Within r2SCAN+U and HSE06, V$_2$Sr$_3$O$_3$S$_4$ [P6$_3$] is found to have a frequency of the strongest IR mode of 828 cm^-1, an intensity of the strongest IR band of 1082 km/mol, a total infrared intensity of 6278 km/mol and a frequency of the highest polar LO mode of 862 cm^-1.
Ba4Ta2O9 [P63/m] was studied in r2SCAN, where its V$_{zz}$ at the Ta nucleus equals 16.6 ×10²¹ V/m², its tantalum electric field gradient (EFG) asymmetry parameter equals 0.00, its Ta quadrupolar coupling constant C$_Q$ (absolute value) equals 1273 MHz and its max. NQR freq. (Ta) equals 273 MHz.
MoNd$_2$Te$_4$O$_{14}$ [P$\bar{1}$] was studied in r2SCAN shifted to the HSE06 gap, where its n (λ = 589 nm, E at 16° to b) equals 2.02, its index of refraction at 589 nm for light polarized 33° from the c-axis equals 2.06 and its refractive index n at 15° from [100] (λ = 589 nm) equals 2.12.
MnMo2S4 [C2/m] was studied in r2SCAN, where its energy above the convex hull equals 40 meV atom⁻¹, its cohesive energy equals 4.67 eV atom⁻¹ and its crystal density equals 5.20 g/cm³.
Within r2SCAN+rVV10, Na3Li2I3Br2 [I4/mmm] is found to have a mean Bader charge on sodium atoms of 0.87 e, a mean Bader charge on lithium atoms of 0.90 e, a mean Bader charge on iodine atoms of -0.86 e and a mean Bader charge on bromine atoms of -0.91 e.
the Zr-Au-Al compound Zr$_3$Au$_2$Al$_7$ [R$\bar{3}$m] was studied in r2SCAN, where its C$_{abs}$/V of a small sphere in water (400–700 nm) equals 12 μm²/μm³ and its C$_{abs}$/V of a small sphere in water (700–1350 nm) equals 4.2 μm²/μm³.
Within HSE06, rubidium manganese sulfide (RbMnS$_2$) [I$\bar{4}$m2] (fixed RbMnSe$_2$ cell) is found to have an electronic density of states near the Fermi level (within about 0.2 eV) of 0.311 states/eV per atom, a spin polarization near the Fermi level of 100 % and a max. atomic spin moment m$_s$ of 4.095 μ_B.
Within HSE06, MoRu3Cu2 [P4/mmm] is found to have an enthalpy of formation of 0.4 eV atom⁻¹.